DFT results

According to r2SCAN, ruthenia (#14) has an elastic constant (C11) of 439 GPa, an elastic constant (C12) of 191 GPa, an elastic constant (C13) of 184 GPa, an elastic constant (C22) of 308 GPa, an elastic constant (C23) of 211 GPa and an elastic constant (C33) of 405 GPa. According to r2SCAN, Y5P4Te (#71) has an elastic constant (C11) of 163 GPa, an elastic constant (C12) of 27.5 GPa, an elastic constant (C13) of 66.8 GPa, an elastic constant (C22) of 198 GPa, an elastic constant (C23) of 26.8 GPa and an elastic constant (C33) of 161 GPa. According to r2SCAN, Pd4AuGa (Cmmm) has an elastic constant (C11) of 205 GPa, an elastic constant (C12) of 163 GPa, an elastic constant (C13) of 129 GPa, an elastic constant (C22) of 193 GPa, an elastic constant (C23) of 174 GPa and an elastic constant (C33) of 203 GPa. At the r2SCAN level, RbSO2F (P21/m) shows an elastic constant (C11) of 36.6 GPa, an elastic constant (C12) of 19.5 GPa, an elastic constant (C13) of 7.4 GPa, an elastic constant (C22) of 32.5 GPa, an elastic constant (C23) of 6.2 GPa and an elastic constant (C33) of 30.5 GPa. At the r2SCAN+rVV10 level, SmYbSe3 (Cmcm) shows an elastic constant (C11) of 133 GPa, an elastic constant (C12) of 40.3 GPa, an elastic constant (C13) of 40.1 GPa, an elastic constant (C22) of 87.9 GPa, an elastic constant (C23) of 60.4 GPa and an elastic constant (C33) of 103 GPa. According to r2SCAN, Sc2Mg2Zn (I4/mmm) has an elastic constant (C11) of 86.0 GPa, an elastic constant (C12) of 39.7 GPa, an elastic constant (C13) of 48.6 GPa, an elastic constant (C33) of 60.4 GPa, an elastic constant (C44) of 61.1 GPa and an elastic constant (C66) of 49.7 GPa. According to r2SCAN, Ti4SnO10 (#2) has an elastic constant (C11) of 257 GPa, an elastic constant (C12) of 151 GPa, an elastic constant (C13) of 146 GPa, an elastic constant (C22) of 308 GPa, an elastic constant (C23) of 123 GPa and an elastic constant (C33) of 406 GPa. According to r2SCAN, Mg4Sb2O (I4/mmm) has an elastic constant (C11) of 122 GPa, an elastic constant (C12) of 27.3 GPa, an elastic constant (C13) of 50.7 GPa, an elastic constant (C33) of 119 GPa, an elastic constant (C44) of 33.4 GPa and an elastic constant (C66) of 47.5 GPa.